DFT results

| crystal | space group | functional | result |
|---|---|---|---|
| NaZnP | P4/nmm | DFT-r2SCAN | rigidity modulus 30.0 GPa; modulus of elasticity 74.9 GPa; Poisson coefficient 0.25; crystal density 3.55 g/cm3; bulk modulus −V(∂P/∂V) 49.0 GPa; universal anisotropic index 0.53 |
| Ac3 Cu2 Ge4 | C2/m | DFT-r2SCAN | rigidity modulus 51 GPa; modulus of elasticity 124 GPa |
| cubic hafnium molybdate | P213 | DFT-r2SCAN | rigidity modulus 32 GPa; modulus of elasticity 87 GPa |
| Al3 Cr1 S6 | R3 | DFT-r2SCAN | rigidity modulus 51.7 GPa; modulus of elasticity 127 GPa; Poisson coefficient 0.23; crystal density 3.06 g/cm3; bulk modulus −V(∂P/∂V) 78.5 GPa; universal anisotropic index 0.27 |
| Ca1 Fe1 La2 O6 | P-1 | r2SCAN+U | rigidity modulus 50.6 GPa; modulus of elasticity 135 GPa; Poisson coefficient 0.34; crystal density 6.05 g/cm3; bulk modulus −V(∂P/∂V) 140 GPa; universal anisotropic index 1.4 |
| Co3 Ge1 Ta2 | P63/mmc | DFT-r2SCAN | rigidity modulus 109 GPa; modulus of elasticity 280 GPa; Poisson coefficient 0.29; crystal density 13.1 g/cm3; bulk modulus −V(∂P/∂V) 220 GPa; universal anisotropic index 0.24 |
| Li4 O12 V7 | P-1 | r2SCAN+U | rigidity modulus 83 GPa; modulus of elasticity 205 GPa |
| In1 Pd7 | Fm-3m | DFT-r2SCAN | rigidity modulus 45.0 GPa; modulus of elasticity 124 GPa; Poisson coefficient 0.38; crystal density 11.6 g/cm3; bulk modulus −V(∂P/∂V) 174 GPa; universal anisotropic index 1.5 |
| Nb1 Pd1 Ti2 | P4/mmm | r2SCAN+rVV10 | rigidity modulus 55 GPa; modulus of elasticity 148 GPa |
| Si3C2 | Pnna | DFT-r2SCAN | rigidity modulus 131 GPa; modulus of elasticity 316 GPa |
| Fe5 Ga2 Si1 | I4/mmm | DFT-r2SCAN | rigidity modulus 73.2 GPa; modulus of elasticity 190 GPa; Poisson coefficient 0.30; crystal density 7.58 g/cm3; bulk modulus −V(∂P/∂V) 154 GPa; universal anisotropic index 1.3 |
| C1 Co2 La8 | C2/m | DFT-r2SCAN | rigidity modulus 9.9 GPa; modulus of elasticity 25.7 GPa; Poisson coefficient 0.30; crystal density 6.22 g/cm3; bulk modulus −V(∂P/∂V) 19.2 GPa; universal anisotropic index 2.7 |
| Sr2(CN2)I2 | C2/m | r2SCAN+rVV10 | rigidity modulus 7.6 GPa; modulus of elasticity 19.8 GPa; Poisson coefficient 0.30; crystal density 4.06 g/cm3; bulk modulus −V(∂P/∂V) 4.5 GPa; universal anisotropic index 23 |
| Ru1 Sn1 | Pm-3m | DFT-r2SCAN | rigidity modulus 69.6 GPa; modulus of elasticity 186 GPa; Poisson coefficient 0.34; crystal density 11.1 g/cm3; bulk modulus −V(∂P/∂V) 192 GPa; universal anisotropic index 0.69 |
| FeCo3Ga4 | P4/mmm | DFT-r2SCAN | rigidity modulus 84.4 GPa; modulus of elasticity 215 GPa; Poisson coefficient 0.28; crystal density 8.88 g/cm3; bulk modulus −V(∂P/∂V) 159 GPa; universal anisotropic index 0.39 |
| B1 Zr2 | R3m | DFT-r2SCAN | rigidity modulus 58.8 GPa; modulus of elasticity 152 GPa; Poisson coefficient 0.29; crystal density 6.26 g/cm3; bulk modulus −V(∂P/∂V) 122 GPa; universal anisotropic index 1.8 |
| Cu1 O1 Se1 Y1 | P4/nmm | DFT-r2SCAN | rigidity modulus 39.3 GPa; modulus of elasticity 103 GPa; Poisson coefficient 0.31; crystal density 6.27 g/cm3; bulk modulus −V(∂P/∂V) 88.8 GPa; universal anisotropic index 0.83 |
| RuIr2ZnGa2Ge2 | Pnna | DFT-r2SCAN | rigidity modulus 85 GPa; modulus of elasticity 220 GPa |
| Ba2 O8 P2 Sr1 | R-3m | DFT-r2SCAN | rigidity modulus 39 GPa; modulus of elasticity 101 GPa |
| Cu1 Ge1 Y1 | P63/mmc | r2SCAN+rVV10 | rigidity modulus 62 GPa; modulus of elasticity 154 GPa |
| C1 Sb1 Y2 | P63/mmc | DFT-r2SCAN | rigidity modulus 46.7 GPa; modulus of elasticity 120 GPa; Poisson coefficient 0.28; crystal density 5.84 g/cm3; bulk modulus −V(∂P/∂V) 89.7 GPa; universal anisotropic index 0.17 |
| Al4 Au4 Mg5 | I4/m | DFT-r2SCAN | rigidity modulus 31.5 GPa; modulus of elasticity 83.9 GPa; Poisson coefficient 0.33; crystal density 7.08 g/cm3; bulk modulus −V(∂P/∂V) 83.9 GPa; universal anisotropic index 0.31 |
| Ba3 O8 Ti3 | P-1 | r2SCAN+U | rigidity modulus 82.6 GPa; modulus of elasticity 206 GPa; Poisson coefficient 0.25; crystal density 5.72 g/cm3; bulk modulus −V(∂P/∂V) 132 GPa; universal anisotropic index 0.11 |
| calcium nitride fluoride (Ca2NF) | R-3m | DFT-r2SCAN | rigidity modulus 48 GPa; modulus of elasticity 120 GPa |